We ran HSEsol+SOC on LiCl (lithium chloride) in P63/mmc, no. 194 and found that its unit cell volume (Z = 2) is 76.34 Å³ and its volume per atom is 19.08 Å³.

When CdSe in Fm-3m is calculated with GGA-PBEsol, the unit cell volume is 179.4 Å³, the number of formula units Z is 4 and the volume per atom is 22.42 Å³.

When LuZr3N4 in Pm-3m is calculated with OFR2, the unit cell volume is 97.06 Å³, the number of formula units Z is 1 and the volume per atom is 12.13 Å³.

When Ga2InAlP3Sb in Pm, no. 6 is calculated with r²SCAN, the unit cell volume is 378.2 Å³, the number of formula units Z is 2 and the volume per atom is 23.64 Å³.

When SnRe2S6 in P3m1, no. 156 is calculated with rev-vdW-DF2, the unit cell volume (Z = 1) is 174.2 Å³.

We ran PET-OMat-S (machine-learned potential) on NiCo8Pd2 in C2/m, no. 12 and found that its unit cell volume is 258.6 Å³ and its number of formula units Z is 2.

When AgSbTe in Pnma, no. 62 is calculated with HSE, the unit cell volume (Z = 4) is 403.0 Å³.

We ran GGA-PBE on Ho5Ni2Sb in I4/mcm and found that its unit cell volume is 765.4 Å³ and its number of atoms in the cell is 32.

When InGaAsBi in P3m1 is calculated with r²SCAN+SOC, the unit cell volume is 121.1 Å³ and the number of atoms in the cell is 4.

When KF3 in R-3m, no. 166 is calculated with HSE, the unit cell volume (hexagonal axes) is 184.4 Å³ and the number of atoms in the cell is 12.

When Al7InN8 in Cm, no. 8 is calculated with GGA-PBEsol, the unit cell volume (32 atoms) is 353.1 Å³.

We ran r²SCAN on trirutile VTa2O6 (remark: not the ground state) and found that its unit cell volume is 208.4 Å³ and its number of formula units Z is 2.

We ran HSE on InBSb2 in Pmm2, no. 25 and found that its unit cell volume is 91.00 Å³, its number of atoms in the cell is 4 and its volume per atom is 22.75 Å³.

We ran PBE+U on Cr2Ho2O7 in I41/a, no. 88 and found that its unit cell volume (Z = 4) is 503.4 Å³.

When Bi2NiFeO6 in P4mm is calculated with r²SCAN+U, the unit cell volume (Z = 1) is 125.6 Å³.

We ran PBE+D3(BJ) on γ-zinc chloride and found that its unit cell volume is 144.1 Å³, its number of formula units Z is 2 and its volume per atom is 24.01 Å³.

We ran LDA on B1 indium nitride and found that its unit cell volume is 99.21 Å³ and its number of formula units Z is 4.

We ran vdW-DF-C09 on Ca3GeN in Pm-3m, no. 221 and found that its unit cell volume (5 atoms) is 107.8 Å³ and its volume per atom is 21.56 Å³.

When PtHfS4 in P2/m, no. 10 is calculated with rev-vdW-DF2, the unit cell volume (Z = 1) is 121.8 Å³.

We ran PET-MAD-S 1.6+D3(BJ) (machine-learned potential) on CBrN in I4mm and found that its unit cell volume (Z = 2) is 155.8 Å³ and its volume per atom is 25.96 Å³.

We ran HSE on Cd3P2O8 in P-1, no. 2 and found that its unit cell volume (13 atoms) is 176.2 Å³.

When Al3GaAs4 in Pm-3m is calculated with GGA-PBE, the unit cell volume (8 atoms) is 152.1 Å³.

When SnSi4C3Ge2 in I-4m2, no. 119 is calculated with MACE-MPA-0 (machine-learned potential) (remark: doubtful: it relaxed to a cell whose proportions differ from the given one's by over 8%), the unit cell volume is 308.4 Å³ and the number of atoms in the cell is 20.

When SnCdAg2Se4 in Ama2, no. 40 is calculated with PET-OMat-S (machine-learned potential), the unit cell volume (32 atoms) is 938.4 Å³.

We ran GGA-PBEsol on Zn2Pb3S5 in I-4m2, no. 119 and found that its unit cell volume (20 atoms) is 544.6 Å³.

When Bi4Li3La3 in I-43d, no. 220 is calculated with MACE-MPA-0 (machine-learned potential), the unit cell volume is 1078 Å³ and the number of atoms in the cell is 40.

We ran r²SCAN+rVV10 on Fe3Ni3Sb2As in P-6 (remark: not the ground state) and found that its unit cell volume (9 atoms) is 131.4 Å³.

When Al2BaTe4 in I422, no. 97 is calculated with revPBE, the unit cell volume (14 atoms) is 532.5 Å³.

When VBGe2 in R3m is calculated with GGA-PBEsol, the unit cell volume (hexagonal axes) is 163.7 Å³, the number of atoms in the cell is 12 and the volume per atom is 13.65 Å³.

When Zr8Al4InFe3Ca12Si4O48 in C2, no. 5 is calculated with r²SCAN+U, the unit cell volume is 1990 Å³ and the number of atoms in the cell is 160.

We ran PET-MAD-S 1.6 (machine-learned potential) on AlRhRu4 in P-6m2, no. 187 and found that its unit cell volume is 81.76 Å³ and its number of atoms in the cell is 6.

We ran rVV10 on alpha-magnesium chloride and found that its unit cell volume (hexagonal axes, 9 atoms) is 200.7 Å³.